Calculated properties

Ti2Fe2RhNiAl2 [P-4m2]
functional: GGA-PBEsol
unit cell volume: 99.76 Å³
number of formula units Z: 1

Cs4ZnGe2O7 [P-1]
functional: r²SCAN
unit cell volume: 311.6 Å³
number of atoms in the cell: 14

MoAl [P4/mmm]
functional: rMS-RPBEl
unit cell volume (2 atoms): 30.57 Å³

NaAs [P21/c]
functional: r2SCAN+rVV10
unit cell volume (16 atoms): 368.0 Å³
volume per atom: 23.00 Å³

Ge3Si [P3m1]
functional: GGA-PBEsol
unit cell volume: 178.0 Å³
number of atoms in the cell: 8

BaSrPt2Al3 [Cm]
functional: r²SCAN
unit cell volume: 325.1 Å³
number of formula units Z: 2

Nb2Fe3Si [P63/mmc]
functional: r²SCAN
unit cell volume: 160.6 Å³
number of atoms in the cell: 12

Mo3Te5 [P-1]
functional: r2SCAN+rVV10
unit cell volume: 2050 Å³
number of formula units Z: 10

PbGe [F-43m]
functional: PET-OMAD-S (machine-learned potential)
unit cell volume: 252.8 Å³
number of formula units Z: 4

NbInBi [Cc]
functional: PET-OMat-S (machine-learned potential)
unit cell volume (24 atoms): 579.3 Å³

Y5Pd2Al4 [Pbam]
functional: r²SCAN
unit cell volume: 495.2 Å³
number of formula units Z: 2

Be3Zn3Se4Te2 [P3m1]
functional: r²SCAN
unit cell volume (12 atoms): 262.7 Å³

NbMo3S8 [R3m]
functional: HSE06+D3(BJ)
unit cell volume (hexagonal axes): 598.7 Å³
number of atoms in the cell: 36

Ca2HfO4 [Pbam]
functional: GGA-PBEsol
unit cell volume (14 atoms): 180.7 Å³

Lu2O2S [P-3m1]
functional: r2SCAN+D4
unit cell volume: 76.89 Å³
number of formula units Z: 1
volume per atom: 15.38 Å³

BiO2 [C2/c]
functional: r2SCANh
unit cell volume: 339.6 Å³
number of atoms in the cell: 24

MgHfNiCu [F-43m]
functional: GGA-PBEsol
unit cell volume: 238.8 Å³
number of formula units Z: 4
volume per atom: 14.93 Å³

LiNbIrAl [P4/nmm]
functional: r²SCAN
unit cell volume (8 atoms): 121.4 Å³

Hf2TeSeH2Br2 [Pm]
functional: SevenNet-l3i5+D3(BJ) (machine-learned potential)
unit cell volume (Z = 1): 151.6 Å³

Mo2SnPb3 [Fmm2]
functional: GGA-PBEsol
unit cell volume: 521.2 Å³
number of atoms in the cell: 24

BeHg3Te4 [I-42m]
functional: HSE
unit cell volume: 503.4 Å³
number of atoms in the cell: 16
volume per atom: 31.47 Å³

Ca2Ge7O16 [P-4b2]
functional: HSE
unit cell volume: 603.0 Å³
number of atoms in the cell: 50

MgW2MoN6 [R3m]
functional: GGA-PBEsol
unit cell volume (hexagonal axes, 30 atoms): 283.8 Å³

Cu6SnWS8 [P-4m2]
functional: HSE
unit cell volume (Z = 1): 308.5 Å³
volume per atom: 19.28 Å³

Zr3Mo [P4/nmm]
functional: LDA
unit cell volume (Z = 2): 157.1 Å³
volume per atom: 19.64 Å³

HfTiO4 [Pmmn]
functional: GGA-PBEsol
unit cell volume (12 atoms): 122.9 Å³
volume per atom: 10.24 Å³

MgHf2C [R3m]
functional: r²SCAN
unit cell volume (hexagonal axes, Z = 3): 218.8 Å³

Ti2HfMoC4 [P2/m]
functional: PET-OMat-S (machine-learned potential)
unit cell volume (8 atoms): 85.99 Å³

Ag2ZnSnSeS3 [Cm]
functional: r2SCAN+rVV10
unit cell volume: 372.6 Å³
number of formula units Z: 2
volume per atom: 23.29 Å³

Hf3NbC2Si2 [P3m1]
functional: PET-OMat-S (machine-learned potential)
unit cell volume: 121.6 Å³
number of atoms in the cell: 8
volume per atom: 15.20 Å³

Pd4BiAs3 [Imm2]
functional: r²SCAN
unit cell volume: 295.6 Å³
number of formula units Z: 2
volume per atom: 18.47 Å³

Ruddlesden-Popper Sr2ZrO4 [I4/mmm]
functional: r2SCAN+rVV10
unit cell volume (Z = 2): 214.6 Å³